* LuHTeSe in Pm: r2SCAN+D3(BJ) unit cell volume 205.6 Å³, number of atoms in the cell 8, volume per atom 25.70 Å³
* trigonal Hg4S3Se in No. 156: r2SCAN (remark: doubtful) unit cell volume 216.4 Å³, number of formula units Z 1
* Be2Si2C3 in P-4m2: SCAN unit cell volume 122.6 Å³, number of formula units Z 2
* cubic Ra3BaTe4 in No. 221: HSE06 unit cell volume (Z = 1) 372.4 Å³
* orthorhombic AlZnMg6 in No. 65: PET-OMat-S (machine-learned potential) unit cell volume 330.2 Å³, number of formula units Z 2
* orthorhombic Ta3Ti5Ba3NaO21 in No. 36: r2SCAN unit cell volume 1696 Å³, number of atoms in the cell 132, volume per atom 12.85 Å³
* trigonal RuLaSbO6 in No. 149: r2SCAN unit cell volume 124.7 Å³, number of formula units Z 1, volume per atom 13.86 Å³
* γ-Ti3O5 in No. 15: GFN1-xTB (tight binding) unit cell volume 303.1 Å³, number of atoms in the cell 32, volume per atom 9.472 Å³